MgSn2O3 (space group Pnma) by HSEsol -> total magnetic moment per formula unit 0.00 μ_B
Y2BiSbTe2 (space group P4/nmm) by r2SCAN+rVV10 -> total spin moment 0.00 μB per formula unit
NaPb2IO6 (space group P21/c) by r2SCAN meta-GGA -> net moment per formula unit 0.00 μB
Ba2HfOS3 (space group P4/nmm) by r2SCAN meta-GGA -> net magnetic moment 0.00 μB per formula unit
Sc5Co4Pb (space group P4/mmm) by vdW-DF-cx -> magnetic moment 0.40 μB per formula unit
K2NaUCl6 (space group Fm-3m) by r2SCAN meta-GGA (remark: another spin order may be lower) -> total spin moment 3.0 μB per formula unit
CsSn2Cl6 (space group Fm-3m) by r2SCAN+rVV10 -> magnetic moment 0.00 μB/formula unit
Mg2B6O11 (space group C2) by r2SCAN0 -> net moment per formula unit 0.00 μB
NaLiCuPO4 (space group P62) by HSE06 hybrid DFT -> total magnetic moment 0.00 μB/formula unit
La4Te3S (space group R-3m) by DFT-LDA -> total spin moment per formula unit 0.00 μB
Al9O14 (space group C2/m) by r2SCAN meta-GGA (remark: the magnetic order is undecided) -> net moment per formula unit 1.00 μB
KCuTiSe3 (space group Cmcm) by DFT (PBE) -> net magnetic moment 0.00 μB per formula unit
Ba2LaMn3O7 (space group Pmmm) by r2SCAN meta-GGA (remark: other calculations of this phase find no net moment) -> total spin moment per formula unit 13.0 μB
Cs2OsCl3Br3 (space group Fmm2) by r2SCAN meta-GGA (remark: another spin order may be lower) -> total magnetic moment 2.00 μB/formula unit
BiCoO2S (space group Pmm2) by SCAN -> magnetic moment 0.00 μB per formula unit
CaAu5 (space group P6/mmm) by DFT (PBEsol) -> magnetic moment 0.00 μB per formula unit
TlMg2RuO6 (space group R3) by HSE06 hybrid DFT -> net magnetic moment 0.00 μB/formula unit
ScNi2Si3 (space group I4/mmm) by r2SCAN meta-GGA (remark: the magnetic order is undecided) -> magnetic moment per formula unit 0.35 μB
InGa3Te8Cl12 (space group R32) by r2SCAN+rVV10 -> total magnetic moment per formula unit 0.00 μB
Au2ZnAl (space group P4mm) by r2SCAN meta-GGA -> total magnetic moment per formula unit 0.00 μB
Ca2MnO3Br (space group P4/nmm) by HISS (remark: not the ground state) -> net moment 4.00 μB/formula unit
VMoO5F (space group P2_1) by r2SCAN meta-GGA -> total spin moment per formula unit 0.00 μB
CsCe2NiS5 (space group Immm) by r2SCAN meta-GGA -> total magnetic moment per formula unit 0.00 μ_B
Gd3Ga5O12 (space group Ia-3d) by HSE06+D3 (remark: in its own antiferromagnetic order) -> net magnetic moment 0.00 μB per formula unit